Calculated properties

Calculations on a sheet of InGaSe2 (R3m) (4 layers) with LDA yield a cleavage energy of 0.24 J/m².
With LDA, we obtain for a sheet of SbTaSe4 (Cm) (1 layer) a cleavage energy of 0.36 J/m².
Calculations on a sheet of Hf2ZrS6 (C2/m) (2 layers) with PBE+D3(BJ) yield a cleavage energy of 0.42 J/m².
With PBE+D3(BJ), we obtain for a two-dimensional crystal of 1T-PtSSe (number of layers: 3) a cleavage energy of 0.76 J/m².
Calculations on a two-dimensional crystal of Bi1 I1 Te1 (P3m1, #156) (layer number N = 1) with PBE+D3(BJ) yield a cleavage energy of 0.30 J/m².
With PBE+D3(BJ), we obtain for a two-dimensional crystal of S1 Se1 Si1 (P3m1, #156) (layer number N = 1) a cleavage energy of 0.37 J/m².
Calculations on a two-dimensional crystal of S4 Sn1 Ta1 (P2/m, #10) (layer number N = 1) with LDA yield a cleavage energy of 0.23 J/m².
Calculations on a two-dimensional crystal of Hf1 S4 Sn1 (C2/m, #12) (layer number N = 1) with vdW-DF-cx yield a cleavage energy of 0.38 J/m².